Calculations on CrSi [P213] with LAK yield a unit cell volume of 96.70 Å³, a number of formula units Z of 4 and a volume per atom of 12.09 Å³.
Calculations on orthorhombic Sr2SnGe3 [Pnma] with r2SCAN meta-GGA yield a unit cell volume of 655.0 Å³ and a number of formula units Z of 4.